{"compound": "AuPd4Co", "space_group": "#47", "method": "r²SCAN with spin–orbit coupling", "spin-only magnetisation [T]": 0.42}
{"compound": "PdNi15Sb4", "space_group": "#123", "method": "r²SCAN with spin–orbit coupling", "spin-only magnetisation [T]": 0.08}
{"compound": "Cr4AlZnS8", "space_group": "#216", "method": "r²SCAN with spin–orbit coupling", "spin-only magnetisation [T]": 0.59}
{"compound": "V3P2", "space_group": "#83", "method": "r²SCAN with spin–orbit coupling", "spin-only magnetisation [T]": 0.16}
{"compound": "TiCrCeO6", "space_group": "#102", "method": "r²SCAN with spin–orbit coupling", "spin-only magnetisation [T]": 0.22}
{"compound": "Co2MnHf", "space_group": "#225", "method": "r²SCAN with spin–orbit coupling", "spin-only magnetisation [T]": 1.08}
{"compound": "ZnCo5Ge3", "space_group": "#193", "method": "r²SCAN with spin–orbit coupling", "spin-only magnetisation [T]": 0.50}
{"compound": "Fe2CoSe4", "space_group": "#8", "method": "r²SCAN with spin–orbit coupling", "spin-only magnetisation [T]": 0.10}
{"compound": "YGdCBr2", "space_group": "#156", "method": "r²SCAN with spin–orbit coupling", "spin-only magnetisation [T]": 0.68}
{"compound": "Mn2Pd8S", "space_group": "P4/mmm", "method": "r²SCAN with spin–orbit coupling", "spin-only magnetisation [T]": 0.64}
{"compound": "Cr4AlLiTe8", "space_group": "#216", "method": "r²SCAN with spin–orbit coupling", "spin-only magnetisation [T]": 0.38}
{"compound": "LaYCo8B2", "space_group": "P6/mmm", "method": "r²SCAN with spin–orbit coupling", "spin-only magnetisation [T]": 0.67}
{"compound": "Ga4IrCo3", "space_group": "#139", "method": "r²SCAN with spin–orbit coupling", "spin-only magnetisation [T]": 0.06}
{"compound": "C8H18MnN16O6", "space_group": "#2", "method": "r²SCAN with spin–orbit coupling", "spin-only magnetisation [T]": 0.13}
{"compound": "Fe3V2Nb", "space_group": "#123", "method": "r²SCAN with spin–orbit coupling", "spin-only magnetisation [T]": 0.44}
{"compound": "MgCr4S8", "space_group": "R3m", "method": "r²SCAN with spin–orbit coupling", "spin-only magnetisation [T]": 0.49}